DFT results

KScS2 (space group R-3m), at 300 K / DFT-r2SCAN / lattice thermal conductivity within one 100 nm grain (a): 5.7 W/(m K) / lattice thermal conductivity within one 100 nm grain (b): 5.7 W/(m K) / lattice thermal conductivity within one 100 nm grain (c): 2.9 W/(m K)
trigonal FeScIrO₆ (space group P3̄1c, No. 163), at 300 K / r²SCAN+U / lattice thermal conductivity within one 100 nm grain (a): 3.8 W/(m K) / lattice thermal conductivity within one 100 nm grain (b): 3.8 W/(m K) / lattice thermal conductivity within one 100 nm grain (c): 3.5 W/(m K)
monoclinic BiSe₂ (space group C2/m, No. 12), at 600 K / r²SCAN+rVV10 / lattice thermal conductivity within one 100 nm grain (a): 0.49 W/(m K) / lattice thermal conductivity within one 100 nm grain (b): 1.3 W/(m K) / lattice thermal conductivity within one 100 nm grain (c): 0.52 W/(m K)
tetragonal GaCrTeO₆ (space group P4₂nm, No. 102), at 300 K / r²SCAN+U / lattice thermal conductivity within one 100 nm grain (a): 14 W/(m K) / lattice thermal conductivity within one 100 nm grain (b): 14 W/(m K) / lattice thermal conductivity within one 100 nm grain (c): 13 W/(m K)
orthorhombic NdCrS₃ (space group Pnma, No. 62), at 300 K / DFT-r2SCAN / lattice thermal conductivity within one 100 nm grain (a): 2.1 W/(m K) / lattice thermal conductivity within one 100 nm grain (b): 5.6 W/(m K) / lattice thermal conductivity within one 100 nm grain (c): 2.3 W/(m K)
tetragonal YAgCr₂O₈ (space group I4̄, No. 82), at 300 K / DFT-r2SCAN / lattice thermal conductivity within one 100 nm grain (a): 2.1 W/(m K) / lattice thermal conductivity within one 100 nm grain (b): 2.1 W/(m K) / lattice thermal conductivity within one 100 nm grain (c): 1.5 W/(m K)
tetragonal Rb₂HgSnTe₄ (space group I4̄2m, No. 121), at 300 K / r²SCAN+rVV10 / lattice thermal conductivity within one 100 nm grain (a): 0.40 W/(m K) / lattice thermal conductivity within one 100 nm grain (b): 0.40 W/(m K) / lattice thermal conductivity within one 100 nm grain (c): 0.78 W/(m K)
tungstenite (WS₂) (space group P6₃/mmc, No. 194), at 600 K / r²SCAN+rVV10 / lattice thermal conductivity within one 100 nm grain (a): 36 W/(m K) / lattice thermal conductivity within one 100 nm grain (b): 36 W/(m K) / lattice thermal conductivity within one 100 nm grain (c): 0.56 W/(m K)
tetragonal KBS₂O₈ (space group P4/ncc, No. 130), at 600 K / DFT-r2SCAN / lattice thermal conductivity within one 100 nm grain (a): 0.71 W/(m K) / lattice thermal conductivity within one 100 nm grain (b): 0.71 W/(m K)
Bi6TeO12 (space group R-3), at 600 K / r²SCAN+rVV10 / lattice thermal conductivity within one 100 nm grain (a): 1.1 W/(m K) / lattice thermal conductivity within one 100 nm grain (b): 1.1 W/(m K) / lattice thermal conductivity within one 100 nm grain (c): 1.8 W/(m K)
IrSe2F (space group C2/m), at 600 K / DFT-r2SCAN / lattice thermal conductivity within one 100 nm grain (a): 6.3 W/(m K) / lattice thermal conductivity within one 100 nm grain (b): 3.1 W/(m K) / lattice thermal conductivity within one 100 nm grain (c): 5.1 W/(m K)
orthorhombic NaBaP₃O₉ (space group P2₁2₁2₁, No. 19), at 600 K / DFT-r2SCAN / lattice thermal conductivity within one 100 nm grain (b): 0.78 W/(m K)
monoclinic BaTh(PO₄)₂ (space group C2/c, No. 15), at 300 K / DFT-r2SCAN / lattice thermal conductivity within one 100 nm grain (a): 0.91 W/(m K) / lattice thermal conductivity within one 100 nm grain (b): 1.5 W/(m K) / lattice thermal conductivity within one 100 nm grain (c): 1.3 W/(m K)
Al2SnO4F2 (space group Pnma), at 600 K / DFT-r2SCAN / lattice thermal conductivity within one 100 nm grain (a): 3.4 W/(m K) / lattice thermal conductivity within one 100 nm grain (b): 3.8 W/(m K) / lattice thermal conductivity within one 100 nm grain (c): 3.2 W/(m K)
tetragonal GeTe₂ (space group I4̄2d, No. 122), at 300 K / r²SCAN+rVV10 / lattice thermal conductivity within one 100 nm grain (a): 0.86 W/(m K) / lattice thermal conductivity within one 100 nm grain (b): 0.86 W/(m K) / lattice thermal conductivity within one 100 nm grain (c): 1.4 W/(m K)
orthorhombic Gd₃InO₆ (space group Cmc2₁, No. 36), at 600 K / DFT-r2SCAN / lattice thermal conductivity within one 100 nm grain (a): 1.7 W/(m K) / lattice thermal conductivity within one 100 nm grain (b): 1.7 W/(m K) / lattice thermal conductivity within one 100 nm grain (c): 2.2 W/(m K)
monoclinic Bi₂MgPdO₆ (space group P2₁/c, No. 14), at 600 K / DFT-r2SCAN / lattice thermal conductivity within one 100 nm grain (a): 2.0 W/(m K) / lattice thermal conductivity within one 100 nm grain (b): 1.5 W/(m K) / lattice thermal conductivity within one 100 nm grain (c): 1.7 W/(m K)
Mn3(AsO4)2 (space group P21/c), at 300 K / r²SCAN+U / lattice thermal conductivity within one 100 nm grain (a): 1.3 W/(m K) / lattice thermal conductivity within one 100 nm grain (b): 1.4 W/(m K) / lattice thermal conductivity within one 100 nm grain (c): 1.0 W/(m K)
tetragonal FrLiPo (space group P4/nmm, No. 129), at 300 K / r²SCAN+rVV10 / lattice thermal conductivity within one 100 nm grain (a): 0.81 W/(m K) / lattice thermal conductivity within one 100 nm grain (b): 0.81 W/(m K) / lattice thermal conductivity within one 100 nm grain (c): 0.36 W/(m K)
CdGa4Sb4Se (space group R3m), at 300 K / r²SCAN+rVV10 / lattice thermal conductivity within one 100 nm grain (a): 6.3 W/(m K) / lattice thermal conductivity within one 100 nm grain (b): 6.3 W/(m K) / lattice thermal conductivity within one 100 nm grain (c): 2.5 W/(m K)
monoclinic BaVS₃ (space group Cc, No. 9), at 300 K / DFT-r2SCAN / lattice thermal conductivity within one 100 nm grain (a): 0.68 W/(m K) / lattice thermal conductivity within one 100 nm grain (b): 0.69 W/(m K) / lattice thermal conductivity within one 100 nm grain (c): 1.6 W/(m K)
BiZrTaO6 (space group P-31c), at 300 K / DFT-r2SCAN / lattice thermal conductivity within one 100 nm grain (a): 1.5 W/(m K) / lattice thermal conductivity within one 100 nm grain (b): 1.5 W/(m K) / lattice thermal conductivity within one 100 nm grain (c): 1.4 W/(m K)
rhombohedral Sr₆CaHf(BO₃)₆ (space group R3̄, No. 148), at 300 K / DFT-r2SCAN / lattice thermal conductivity within one 100 nm grain (a): 1.1 W/(m K) / lattice thermal conductivity within one 100 nm grain (b): 1.1 W/(m K) / lattice thermal conductivity within one 100 nm grain (c): 1.4 W/(m K)
tetragonal CuInGa₄Te₈ (space group P4̄2m, No. 111), at 600 K / r²SCAN+rVV10 / lattice thermal conductivity within one 100 nm grain (a): 1.7 W/(m K) / lattice thermal conductivity within one 100 nm grain (b): 1.7 W/(m K) / lattice thermal conductivity within one 100 nm grain (c): 1.0 W/(m K)
monoclinic MgB₂O₄ (space group C2/c, No. 15), at 600 K / DFT-r2SCAN / lattice thermal conductivity within one 100 nm grain (a): 6.1 W/(m K) / lattice thermal conductivity within one 100 nm grain (b): 8.5 W/(m K) / lattice thermal conductivity within one 100 nm grain (c): 12 W/(m K)
monoclinic GeAsSe (space group C2/m, No. 12), at 300 K / r²SCAN+rVV10 / lattice thermal conductivity within one 100 nm grain (a): 0.97 W/(m K) / lattice thermal conductivity within one 100 nm grain (b): 12 W/(m K) / lattice thermal conductivity within one 100 nm grain (c): 3.3 W/(m K)
tetragonal ZnBr₂ (space group I4₁/acd, No. 142), at 300 K / r²SCAN+rVV10 / lattice thermal conductivity within one 100 nm grain (a): 0.41 W/(m K) / lattice thermal conductivity within one 100 nm grain (b): 0.41 W/(m K) / lattice thermal conductivity within one 100 nm grain (c): 0.53 W/(m K)
monoclinic VO(AsO₄) (space group P2₁/c, No. 14), at 300 K / r²SCAN+rVV10 / lattice thermal conductivity within one 100 nm grain (a): 7.2 W/(m K) / lattice thermal conductivity within one 100 nm grain (b): 1.8 W/(m K) / lattice thermal conductivity within one 100 nm grain (c): 6.7 W/(m K)
trigonal Sr₅Bi₂Te₂S₆ (space group P3̄m1, No. 164), at 300 K / r²SCAN+rVV10 / lattice thermal conductivity within one 100 nm grain (a): 2.6 W/(m K) / lattice thermal conductivity within one 100 nm grain (b): 2.6 W/(m K) / lattice thermal conductivity within one 100 nm grain (c): 0.39 W/(m K)
ZnRuTeO6 (space group P42nm), at 600 K / DFT-r2SCAN / lattice thermal conductivity within one 100 nm grain (a): 5.4 W/(m K) / lattice thermal conductivity within one 100 nm grain (b): 5.4 W/(m K) / lattice thermal conductivity within one 100 nm grain (c): 5.9 W/(m K)
monoclinic La₃CuO₆ (space group P2/m, No. 10), at 300 K / DFT-r2SCAN / lattice thermal conductivity within one 100 nm grain (a): 4.2 W/(m K) / lattice thermal conductivity within one 100 nm grain (b): 4.2 W/(m K) / lattice thermal conductivity within one 100 nm grain (c): 3.7 W/(m K)
orthorhombic MgZnS₂ (space group Pna2₁, No. 33), at 300 K / DFT-r2SCAN / lattice thermal conductivity within one 100 nm grain (a): 5.2 W/(m K) / lattice thermal conductivity within one 100 nm grain (b): 5.3 W/(m K) / lattice thermal conductivity within one 100 nm grain (c): 6.0 W/(m K)